First-principles data

| Compound | Symmetry | Case | Method | Result |
|---|---|---|---|---|
| Y₃NiIn₅ | #189 | - | HSE06 | V/N 23 Å³ per atom |
| BaMg₃GeN₄ | #8 | - | r²SCAN | enthalpy of formation -0.8 eV atom⁻¹ |
| Rb₂AgYCl₆ | #14 | - | r2SCAN+rVV10 | m_h* (⊥ ab plane) 1.3 m_0; b-axis hole mass m_h,b 2.4 m_0; effective hole mass parallel to a 2.5 m_0 |
| Ni₂MnSnO₆ | #146 | - | r2SCAN+U | largest phonon frequency in the Brillouin zone 704 cm-1; maximum ω_LO(Γ) 693 cm-1; average phonon frequency 379 cm-1; Debye temp. (from avg. phonon frequency) 727 K; width of the largest phonon bandgap 16 cm-1; zero-point energy 70.5 meV/atom |
| Pr₃Si₂O₈Cl | #15 | at 300 K | r²SCAN | a-axis phonon thermal conductivity κ_ph 1.7 W/(m K); phonon thermal conductivity along b 1.8 W/(m K); c-axis phonon thermal conductivity k_ph 2.1 W/(m K) |
| Cu₄ZnFeGe₂S₈ | #38 | - | r²SCAN | E_above_hull 2 meV/atom; cohesive energy per atom 3.84 eV atom⁻¹; ρ 4.37 g cm⁻³ |
| Ca₃ZnGa₃Ge₂ | #189 | - | r²SCAN | product of resistivity and electron mean free path along the least favourable axis 27.3 ×10⁻¹⁶ Ω m² |
| MoTeSe on PtTeSe | - | - | HSE06 with r2SCAN's spin-orbit shift | calculated bandgap of the bottom layer 1.131 eV; calculated bandgap of the top layer 1.592 eV |